First-principles data

* Br4GaNa in Pnma: r2SCAN+rVV10 mean net atomic charge of Na from Bader analysis 0.89 e, mean net atomic charge of Ga from Bader analysis 1.40 e, mean net atomic charge of Br from Bader analysis -0.57 e
* FH5Na6 in C2/m: DFT-r2SCAN elastic tensor component C11 59.7 GPa, elastic tensor component C12 12.5 GPa, elastic tensor component C13 11.5 GPa, elastic tensor component C22 60.0 GPa, elastic tensor component C23 11.5 GPa, elastic tensor component C33 61.2 GPa
* O6RhSmSr3 in R-3c: DFT-r2SCAN elastic tensor component C11 178 GPa, elastic tensor component C12 75.3 GPa, elastic tensor component C13 71.9 GPa, elastic tensor component C33 265 GPa, elastic tensor component C44 69.5 GPa, elastic tensor component C14 10.6 GPa
* ZrAgSn2 in P4/nmm: DFT-r2SCAN resistivity at room temperature with current parallel to a 26 micro-ohm cm, ρ (I ∥ c) at room temperature 45 micro-ohm cm
* Ga9K7S16 in P1: r2SCAN+rVV10 ρ 3.02 g/cm^3, decomposition energy (negative if stable) 29 meV atom⁻¹, E_coh 3.76 eV atom⁻¹
* Mg2In5Ga in Cmcm: DFT-r2SCAN n(In 5s) per atom summed over filled states 1.3, occupied In 5s band center relative to the Fermi level -4.84 eV, n(In 5p) per atom summed over filled states 2.0, occupied In 5p band center relative to the Fermi level -3.42 eV, n(Ga 4s) per atom summed over filled states 1.4, occupied Ga 4s band center relative to the Fermi level -6.18 eV
* Zr4AuGa3 in Pmm2: DFT-r2SCAN elastic tensor component C11 131 GPa, elastic tensor component C12 125 GPa, elastic tensor component C13 94.3 GPa, elastic tensor component C22 185 GPa, elastic tensor component C23 75.5 GPa, elastic tensor component C33 243 GPa
* GaRhZr in P63/mmc: DFT-r2SCAN bulk modulus B0 146 GPa
* BSi2Ti6 in P-62m: DFT-r2SCAN RMS Fermi velocity vF,rms 3.18 10⁵ m/s, a-axis plasma frequency 1.86 eV, intraband plasma frequency for b-axis polarisation 1.86 eV, plasma frequency along the c axis 4.47 eV
* ordered Sr0.5Ca0.5H2 in P21/m: DFT-r2SCAN ΔEf -0.66 eV atom⁻¹
* C22H4F10N4O2 in P-1: r2SCAN+rVV10 hull distance 350 meV atom⁻¹, E_coh 5.51 eV atom⁻¹, ρ 2.06 g/cm^3
* Mn2O14P4Si in C2/c, at 600 K: r2SCAN+U lattice thermal conductivity along the a axis within a single 100 nm grain 1.5 W m-1 K-1, lattice contribution to the thermal conductivity along b within one grain of size 100 nm 1.3 W m-1 K-1, phonon thermal conductivity in the c direction inside one 100 nm grain 1.8 W m-1 K-1
* F6PtSr in P-31c: DFT-HSE06 computed energy band gap 4.90 eV
* Ti4TaNb2 in P-1: DFT-r2SCAN volume-specific absorption cross-section σ_abs/V of a small sphere in H₂O (400–700 nm) 15 μm²/μm³, volume-specific absorption cross-section σ_abs/V of a small sphere in H₂O (700–1350 nm) 4.3 μm²/μm³
* AlBaPd2 in R-3m: DFT (LDA) electronic DOS in a window of about ±0.4 eV centered on the Fermi energy 0.451 states/eV per atom
* La3AsTe2 in Immm: r2SCAN+rVV10 mean net atomic charge of La from Bader analysis 1.55 e, mean net atomic charge of As from Bader analysis -1.84 e, mean net atomic charge of Te from Bader analysis -1.40 e
* Mn6AlGe in P-6m2: DFT-PBEsol (remark: not the ground state) total magnetic moment per atom 0.95 μ_B/atom
* Fe21Al2B6 in Fm-3m: DFT-r2SCAN n(Fe 3d) per atom summed over filled states 6.7, occupied Fe 3d band center relative to the Fermi level -2.78 eV, n(Al 3p) per atom summed over filled states 2.6, occupied Al 3p band center relative to the Fermi level -3.70 eV, n(B 2p) per atom summed over filled states 2.9, occupied B 2p band center relative to the Fermi level -4.39 eV
* PS4Y in I41/acd: DFT-HSE06 computed energy band gap 3.21 eV
* kesterite BeCu2Se4Sn: DFT-r2SCAN cv at 298 K 0.322 J g⁻¹ K⁻¹
* Ni5GaB in P4/mmm: DFT-r2SCAN n(B 2p) per atom summed over filled states 2.9, occupied B 2p band center relative to the Fermi level -4.25 eV
* GaHoO3 in P63cm: r2SCANh atomic volume 12.0 Å3/atom
* Remeika phase La3Ru4Sn13 (110), outermost layer half a plane of Ru2Sn, subsurface 3 Sn: DFT-r2SCAN perpendicular relaxation of the outermost ruthenium atoms away from the slab's central plane -0.52 Å, perpendicular relaxation of the outermost tin atoms away from the slab's central plane -1.17 Å
* BaTmCuS3 in Pnma: DFT-r2SCAN rigidity modulus 29 GPa, Young modulus 74 GPa